First-principles data

Compound  Symmetry  Case  Method  Remark  Result
NiRh2Pd  P4/mmm  -  r²SCAN  -  absorption cross section per unit volume of a small sphere in water from 400 to 700 nm 10 μm²/μm³; absorption cross section per unit volume of a small sphere in water from 700 to 1350 nm 2.4 μm²/μm³
aluminum chromium oxide (AlCrO3)  R-3  -  r2SCAN+U  -  effective mass of electrons in the (001) plane 8.2 mₑ; electron effective mass along c 4.0 mₑ
Mg2Si2AsP3  C2  -  r²SCAN  -  E_f -0.50 eV/atom
intermetallic AgAuAl2  Pm  (1,1) superlattice  HSE06  -  V/N 17.1 Å³/atom
scandium iron boride (ScFe3B4)  Cmcm  -  r²SCAN  -  net spin moment 0.00 Bohr magnetons per atom
CrMn2SbN  P4/mmm  -  r²SCAN  -  principal EFG component V_zz at the N site -0.30 ×10²¹ V/m²; asymmetry parameter η of the N EFG tensor 0.00; size of the N NMR quadrupolar coupling C_Q 0.146 MHz; highest NQR transition frequency for N 0.110 MHz
sodium mercury platinum oxide (Na4HgPt3O8)  C2/m  -  r²SCAN  -  E_f -1.07 eV/atom
YCoF6  C2  -  r2SCAN+U  -  nearest-neighbour bond length d(Co–F) 1.90 angstrom; nearest-neighbour bond length d(Y–F) 2.17 angstrom
BeGaI3  Ama2  -  r2SCAN+rVV10  -  energy above the ground-state hull 88 meV atom⁻¹; atomisation energy per atom 2.71 eV/atom; crystallographic density D_x 4.40 g cm⁻³; formation energy with SOC -0.435 eV/atom
AlSF  P4/nmm  -  HSE06  doubtful: so small a gap may close between the k-points  calculated energy band gap 0.08 eV
ScMgInSn  Pmmm  -  r²SCAN  -  mean Bader atomic volume of scandium 13.5 Å³; mean Bader atomic volume of magnesium 7.5 Å³; mean Bader atomic volume of indium 32.1 Å³; mean Bader atomic volume of tin 35.5 Å³
BaSm2FeS5  I4/mcm  -  r²SCAN  -  E_f -2.01 eV/atom
calcium bismuth fluoride (CaBi2F8)  C2/m  -  HSE06  -  calculated minimum direct band gap 5.99 eV; calculated E_g^SOC 5.21 eV; calculated minimum direct band gap with spin-orbit coupling 5.24 eV
zirconium nickel gallium antimonide (Zr2Ni4GaSb)  P-3m1  -  r²SCAN  -  E_f -0.60 eV/atom
C12H18CdN2O6  C2/c  -  r2SCAN+rVV10 shifted to the HSE06 gap  -  refractive index n at 7° from [100] (λ = 589 nm) 1.59; index of refraction for b-polarized light (589 nm) 1.72; refractive index (589 nm, nearly ⊥ ab plane) 1.85
CsRbBeF4  P21/m  -  r²SCAN  -  elastic modulus c44 7.2 GPa; elastic modulus c55 7.7 GPa; elastic modulus c66 6.8 GPa; elastic modulus c15 -6.2 GPa; elastic modulus c25 -2.6 GPa; elastic modulus c35 -5.4 GPa
TiIr0.75Zn2.25  Pm-3m  substitutionally disordered alloy  r²SCAN  -  E_f -0.36 eV/atom
yttrium thallium carbide (Y3Tl2C2)  R-3m  -  r²SCAN  -  modulus of rigidity 29 GPa; tensile modulus 75 GPa
MgSi2B12  Pnma  -  r²SCAN  -  m*_DOS (electrons) 1.2 mₑ; effective density of states in the conduction band at room temperature 3.3e+19 cm^-3; energy separation between the two lowest conduction bands 0.19 eV; hole effective mass m_p* 1.5 mₑ; valence band DOS mass 3.9 mₑ; valence band effective density of states N_v at room temperature 1.9e+20 cm^-3
Ca4AsPO  I4mm  C on As's site, in the growth that favours it most  r2SCAN with HSE06 band edges  -  formation energy with the Fermi level at midgap 2.43 eV
tungsten molybdenum selenide (W2MoSe6)  P-6m2  rhenium substituting for molybdenum  r2SCAN+rVV10 with HSE06 band edges  -  zero-phonon line for hole capture in charge state 0 0.98 eV; relaxation energy E_rel (hole capture, initial charge 0) 0.21 eV; mean energy of the phonons coupled to hole capture by a centre of charge 0 19 meV; lower bound on the Huang–Rhys factor S for hole capture in charge state 0 10.9; classical hole capture barrier (q = 0) 0.74 eV; emission peak energy for radiative hole capture in charge state 0 0.78 eV
barium silver magnesium fluoride (BaAg2MgF6)  P21/c  -  r2SCAN shifted to the HSE06 gap  -  n(589 nm) at 14° from c 1.59; index of refraction for b-polarized light (589 nm) 1.60; refractive index n at 21° from [100] (λ = 589 nm) 1.60
intermetallic Zr4Ru2In5  P2/m  -  r²SCAN  -  nearest-neighbour bond length d(Zr–Ru) 2.64 angstrom; nearest-neighbour bond length d(Ru–In) 2.84 angstrom; NN In–In separation 2.99 angstrom
calcium copper germanide (Ca2Cu6Ge5)  I4/mmm  -  r²SCAN  -  avg. Bader charge (Ca) 1.40 e; avg. Bader charge (Cu) -0.07 e; avg. Bader charge (Ge) -0.48 e